Computed values

r²SCAN + SOC run on LaCuOSe [P4/nmm], holes finished: Seebeck coefficient α for a doping density of 1e+18/cm³ at 600 K = 645 μV K⁻¹, Seebeck coefficient α for a doping density of 1e+19/cm³ at 600 K = 448 μV K⁻¹, Seebeck coefficient α for a doping density of 1e+20/cm³ at 600 K = 260 μV K⁻¹, Seebeck coefficient α for a doping density of 1e+21/cm³ at 600 K = 104 μV K⁻¹